Calculations on substitutional Sn on the Bi site in BiIn3Te6 (bismuth indium telluride) [No. 11] (in the growth limit that most favours this defect) with r2SCAN+rVV10 with HSE06 band edges (remark: further charges may be stable) yield a formation energy with the Fermi level at midgap of -0.13 eV.
With r2SCAN with HSE06 band edges, we obtain for Y vacancy in A-type Y2O3 [P-3m1] (in the growth that favours it most) (remark: further charges may be stable) a formation energy with the Fermi level at midgap of 0.50 eV.
Calculations on Ga on Sr's site in SrGa2O4 [P21/c] (site 4e at 0.46 0.74 0.15, in the growth that favours it most) with r2SCAN with HSE06 band edges yield a formation energy with the Fermi level at midgap of 1.21 eV.
With r2SCAN+rVV10 with HSE06 band edges, we obtain for substitutional Sb on the Te site in vacancy-ordered double perovskite cesium hexaiodotellurate (reservoirs: phases into which the host would decompose) a formation energy with the Fermi level at midgap of 0.43 eV.